## MgZr<sub>2</sub>Al (space group P4/mmm, #123)
r²SCAN results
remark: metallic, and in good metals electrons carry most of the heat
electronic thermal conductivity κ<sub>e</sub> at 300 K estimated using the Wiedemann-Franz law: 21 W/(m K)
B/G: 2.12
compressional wave velocity: 5.34 km s⁻¹
shear sound velocity: 2.88 km s⁻¹
Debye sound velocity v<sub>D</sub>: 3.21 km s⁻¹
Debye temperature θ<sub>D</sub>: 347 K
minimum lattice thermal conductivity: 0.81 W/(m K)

## D03-ordered Fe<sub>3</sub>Co
r²SCAN results
remark: metallic, and in good metals electrons carry most of the heat
carrier thermal conductivity LσT at 300 K calculated with PBEsol: 130 W/(m K)
B/G: 2.02
compressional wave velocity: 6.39 km s⁻¹
shear sound velocity: 3.49 km s⁻¹
Debye sound velocity v<sub>D</sub>: 3.89 km s⁻¹
Debye temperature θ<sub>D</sub>: 515 K
minimum lattice thermal conductivity: 1.5 W/(m K)

## Ti4SiN3 (space group P63/mmc), at 300 K
r²SCAN results
remark: metallic, and in good metals electrons carry most of the heat; the lattice part leaves out scattering by electrons, so may be too high
electronic thermal conductivity κ<sub>e</sub> at 300 K estimated using the Wiedemann-Franz law: 20 W/(m K)
a-axis phonon thermal conductivity κ<sub>ph</sub>: 16 W/(m K)
κ<sub>lat</sub> (b axis): 16 W/(m K)
κ<sub>L</sub> along c: 13 W/(m K)

## Sc<sub>2</sub>Si<sub>3</sub> (space group Fdd2, #43)
r²SCAN results
remark: metallic, and in good metals electrons carry most of the heat
electronic thermal conductivity κ<sub>e</sub> at 300 K estimated using the Wiedemann-Franz law: 15 W/(m K)
B/G: 1.96
compressional wave velocity: 7.20 km s⁻¹
shear sound velocity: 3.97 km s⁻¹
Debye sound velocity v<sub>D</sub>: 4.42 km s⁻¹
Debye temperature θ<sub>D</sub>: 517 K
minimum lattice thermal conductivity: 1.3 W/(m K)

## Hf2S (space group P63/mmc), at 300 K
r²SCAN results
remark: metallic, and in good metals electrons carry most of the heat; the lattice part leaves out scattering by electrons, so may be too high
electronic thermal conductivity κ<sub>e</sub> at 300 K estimated using the Wiedemann-Franz law: 17 W/(m K)
κ<sub>L</sub>: 41 W/(m K)
phonon thermal conductivity of the isotopically pure crystal: 45 W/(m K)
phonon thermal conductivity for a grain size of 100 nm: 19 W/(m K)
lattice thermal diffusivity: 20 mm²/s
ρc_v: 1.99 MJ/(m³ K)
anharmonic phonon linewidth as a percentage of phonon frequency (weighted by heat capacity): 0.21

## V<sub>2</sub>Mo<sub>5</sub> (space group C2/m, #12)
r²SCAN results
remark: metallic, and in good metals electrons carry most of the heat
electronic thermal conductivity κ<sub>e</sub> at 300 K estimated using the Wiedemann-Franz law: 130 W/(m K)
B/G: 2.39
compressional wave velocity: 6.52 km s⁻¹
shear sound velocity: 3.38 km s⁻¹
Debye sound velocity v<sub>D</sub>: 3.78 km s⁻¹
Debye temperature θ<sub>D</sub>: 458 K
minimum lattice thermal conductivity: 1.2 W/(m K)

## HfTaB<sub>4</sub> (space group P6/mmm, #191)
r²SCAN results
remark: metallic, and in good metals electrons carry most of the heat
electronic thermal conductivity κ<sub>e</sub> at 300 K estimated using the Wiedemann-Franz law: 110 W/(m K)
B/G: 1.21
compressional wave velocity: 7.14 km s⁻¹
shear sound velocity: 4.47 km s⁻¹
Debye sound velocity v<sub>D</sub>: 4.93 km s⁻¹
Debye temperature θ<sub>D</sub>: 693 K
minimum lattice thermal conductivity: 2.0 W/(m K)

## Ag3Sn (space group P63/mmc)
r²SCAN results
remark: metallic, and in good metals electrons carry most of the heat
electronic thermal conductivity κ<sub>e</sub> at 300 K estimated using the Wiedemann-Franz law: 69 W/(m K)
B/G: 3.67
compressional wave velocity: 3.52 km s⁻¹
shear sound velocity: 1.57 km s⁻¹
Debye sound velocity v<sub>D</sub>: 1.78 km s⁻¹
Debye temperature θ<sub>D</sub>: 199 K
minimum lattice thermal conductivity: 0.52 W/(m K)